[r²SCAN] BaPt2O6 (space group P-31m) (remark: without LO-TO splitting): highest zone-center phonon = 654 cm⁻¹